{"compound": "Co2Ni3Cu2Al7", "space_group": "Amm2", "method": "r2SCAN", "cell volume V [Å³]": 332.7, "number of atoms in the cell": 28}
{"compound": "MnS", "space_group": "I-4m2, no. 119", "method": "r2SCAN0", "cell volume V [Å³]": 89.22, "number of atoms in the cell": 4}
{"compound": "GeSSe9Sn4", "space_group": "Cm, no. 8", "method": "rev-vdW-DF2", "cell volume V [Å³]": 759.0, "number of atoms in the cell": 30}
{"compound": "Mg5S3Te2", "space_group": "R3m", "method": "r2SCAN", "cell volume V (hexagonal axes) [Å³]": 802.9, "number of formula units Z": 3}
{"compound": "RuTa2", "space_group": "P4/mmm, no. 123", "method": "r2SCAN+SOC", "cell volume V [Å³]": 98.65, "number of atoms in the cell": 6, "volume per atom [Å³]": 16.44}
{"compound": "Ga2PSb", "space_group": "Pmc21", "method": "PBEsol+D3(BJ)", "cell volume V [Å³]": 188.6, "number of formula units Z": 2}
{"compound": "beta-P2W", "method": "LDA", "cell volume V [Å³]": 171.3, "number of formula units Z": 4, "volume per atom [Å³]": 14.27}
{"compound": "AlCoCu6", "space_group": "P4/mmm, no. 123", "method": "EAM (force field)", "cell volume V (8 atoms) [Å³]": 99.01}
{"compound": "chalcopyrite CuGaTe2", "method": "PBE", "cell volume V (Z = 4) [Å³]": 452.2}
{"compound": "cotunnite-type CaH2", "space_group": "Pnma", "method": "PBEsol+D3", "cell volume V [Å³]": 133.0, "number of atoms in the cell": 12}
{"compound": "AsTeTi", "space_group": "Immm, no. 71", "method": "PBE", "cell volume V (12 atoms) [Å³]": 245.8}
{"compound": "C2MgNa2O6", "space_group": "R-3m, no. 166", "method": "HSE06", "cell volume V (hexagonal axes) [Å³]": 353.5, "number of atoms in the cell": 33}
{"compound": "Co8TaTi2W", "space_group": "P3m1, no. 156", "method": "EAM (force field)", "cell volume V (Z = 1) [Å³]": 155.8, "volume per atom [Å³]": 12.98}
{"compound": "Si3Sr2Zn", "space_group": "Fmmm, no. 69", "method": "r2SCAN", "cell volume V (48 atoms) [Å³]": 1110}
{"compound": "zinc-blende AlSb", "method": "PBE", "cell volume V [Å³]": 241.2, "number of atoms in the cell": 8}
{"compound": "hcp Ar", "space_group": "P63/mmc", "method": "r2SCAN+D3(BJ)", "cell volume V (2 atoms) [Å³]": 74.26}
{"compound": "Na2HgBr4", "space_group": "Cmmm", "method": "BEEF-vdW", "cell volume V (Z = 2) [Å³]": 435.1, "volume per atom [Å³]": 31.08}
{"compound": "monoclinic NaOH", "space_group": "P21/m", "method": "SevenNet-0 (machine-learned potential)", "cell volume V (6 atoms) [Å³]": 67.63}
{"compound": "FeCoNi2", "space_group": "P-3m1", "method": "r2SCAN", "cell volume V (4 atoms) [Å³]": 43.55}
{"compound": "Se8TiZr3", "space_group": "Cmmm, no. 65", "method": "PET-OMat-S (machine-learned potential)", "cell volume V (24 atoms) [Å³]": 625.0}
{"compound": "Mo6Nb3W", "space_group": "P21/m, no. 11", "method": "r2SCAN", "cell volume V (Z = 2) [Å³]": 325.5}
{"compound": "B20 SiTc", "method": "PET-OMAD-S (machine-learned potential)", "cell volume V [Å³]": 105.7, "number of formula units Z": 4}
{"compound": "SrF2", "space_group": "Pnma", "method": "SevenNet-0 (machine-learned potential)", "cell volume V (12 atoms) [Å³]": 184.6}
{"compound": "Mg2Pd3", "space_group": "P4/mmm, no. 123", "method": "r2SCAN", "cell volume V (Z = 2) [Å³]": 155.3}